DFT results

When Na2PtS2 in Cmc21 is calculated with DFT-r2SCAN, the √⟨u_a²⟩ of Na at 298 K is 0.142 Å, the b-axis RMS displacement of Na at 298 K is 0.132 Å, the rms displacement of Na along c at 298 K is 0.150 Å, the √⟨u_a²⟩ of Pt at 298 K is 0.073 Å, the b-axis RMS displacement of Pt at 298 K is 0.095 Å and the rms displacement of Pt along c at 298 K is 0.092 Å.